| compound | symmetry | functional | total magnetic moment [μB/formula unit] |
|---|---|---|---|
| AsClCu | R-3m | r²SCAN | 0.00 |
| L10 CoNi | - | GGA-PBEsol | 2.28 |